compound & symmetry & case & functional & remark & (S²σ/τ)_max at T = 300 K [×10¹⁰ W/(m K² s)] & (S²σ/τ)_max at T = 600 K [×10¹⁰ W/(m K² s)] & (S²σ/τ)_max at T = 900 K [×10¹⁰ W/(m K² s)] \\
\hline
stillwellite-type calcium borophosphate & - & n-type carriers & r2SCAN + SOC & - & 3.0 & 8.2 & 14 \\
CaYCuTe3 & P21/m & electrons & r2SCAN + SOC & The undoped crystal's own electrons and holes change the coefficient by 10 μV/K or more up to 10¹⁸ per cm³ at 600 K and up to 10¹⁹ at 900 K, and the second set's often at heavier doping and lower temperature too. Those values hang on the gap, and on giving electrons and holes the same relaxation time. r2SCAN usually makes a gap too narrow. HSE06 gives these bands a gap of 0.92 eV & 5.8 & 11 & 17 \\